With DFT-PBEsol, we obtain for SiP2O7 (space group P63/m) a cell volume V (20 atoms) of 234.4 Å³.
With DFT-r2SCAN, we obtain for Ba4Ag2N (space group #11) a cell volume (14 atoms) of 562.8 Å³.
With DFT-r2SCAN, we obtain for Rb2HfZr3O9 (space group #11) a volume of the conventional unit cell of 463.2 Å³, a number of formula units Z of 2 and a volume per atom of 15.44 Å³.
With r²SCAN+SOC, we obtain for PbSn2ZnS4 (space group #8) a conventional cell volume (16 atoms) of 412.4 Å³.
Calculations on CaWO4 (space group #88) with PET-OMat-S (machine-learned potential) yield a unit-cell volume (24 atoms) of 325.7 Å³ and a volume per atom of 13.57 Å³.
Calculations on BaMgO2 (space group #152) with DFT-r2SCAN yield a volume of the conventional unit cell of 203.6 Å³, a number of formula units Z of 3 and a volume per atom of 16.97 Å³.
With DFT-r2SCAN, we obtain for Ba4Mg4CuAg3 (space group #107) a unit cell volume of 755.9 Å³ and a number of formula units Z of 2.
With GFN1-xTB (tight binding), we obtain for Pt a volume of the unit cell of 69.14 Å³ and a number of atoms in the cell of 4.
Calculations on Cd4SeS3 (space group #215) with PBE+D3 yield a unit cell volume (8 atoms) of 209.6 Å³ and a volume per atom of 26.20 Å³.
With MACE-MPA-0 (machine-learned potential), we obtain for thortveitite-type In2Si2O7 a unit cell volume of 273.7 Å³ and a number of formula units Z of 2.
Calculations on Sr2ZnTe2F2 (space group #115) with DFT-HSE06 yield a volume of the unit cell of 169.5 Å³ and a number of formula units Z of 1.
Calculations on YTaO2(TeO3)2 (space group #64) with DFT-r2SCAN yield a conventional cell volume of 1331 Å³, a number of formula units Z of 8 and a volume per atom of 13.86 Å³.